Calculated properties

## AgGaGeSe4 (I-4)
r2SCAN+rVV10 results
highest phonon frequency: 292 cm-1
highest longitudinal phonon frequency at gamma: 291 cm-1
mean phonon frequency: 150 cm-1
Debye temperature of the mean phonon frequency: 289 K
widest phonon gap: 19 cm-1
zero point energy: 28.0 meV/atom

## La3InCrS7 (P1)
DFT-r2SCAN results
highest phonon frequency: 366 cm-1
highest longitudinal phonon frequency at gamma: 366 cm-1
mean phonon frequency: 179 cm-1
Debye temperature of the mean phonon frequency: 344 K
widest phonon gap: 28 cm-1
zero point energy: 33.3 meV/atom